Fe3La2Si6Y (space group C2/m, monoclinic), +1.12% shear strain between [100] and [010] by r²SCAN+SOC -> density of states within about 0.4 eV of the Fermi energy 0.703 states/eV per atom, strain energy Es 0.432 meV per atom, shear stress σs 0.719 GPa
BLaRh2Zn2 (space group P4/mmm, tetragonal) by DFT (r2SCAN) -> intraband plasma frequency 3.16 eV, rms electron group velocity at EF 5.25 ×10⁵ m/s, λ × ρ0 26.7 ×10⁻¹⁶ Ω m², smallest principal plasma frequency 2.87 eV, plasma frequency along the direction where it is highest 3.66 eV, ρλ along the most favorable axis 21.3 ×10⁻¹⁶ Ω m²
stannite-type Cu2Se4SnZn, lithium replacing zinc by hybrid DFT (HSE06) -> (0/−1) level relative to the valence band maximum 0.05 eV, (0/−1) level's depth below the conduction band minimum 0.56 eV
Au3Zn2In2 (space group C2/m) by DFT (r2SCAN) -> CIE L* 88, a* value 1, b* value 5, C* 5
C30H14F10 (space group P-1, triclinic) by r²SCAN+rVV10 -> electron effective mass me* at 10° to [11−1] 0.24 m0, electron effective mass at 12° from the b axis 3.9 m0, electron effective mass along a direction 22° from [100] 6.7 m0
Al3InP4S12Se4 (space group P1, triclinic) by hybrid DFT (HSE06) (remark: doubtful: it includes the strain energy of another functional's geometry) -> formation energy from the elements -0.55 eV/atom
yttrium aluminum garnet (Al5O12Y3), aluminum self-interstitial by r²SCAN with HSE06 band edges (remark: further charges may be stable) -> N_unpaired (q = +3) 0.00, N_unpaired (q = +2) 1, N_unpaired (q = +1) 0.00
Ca2NiPt3Si4 (space group P-4m2, tetragonal), neutral silicon vacancy defect (site 2 of 3), 30-atom cell, from the pure elements by DFT (r2SCAN) -> energy of formation 1.26 eV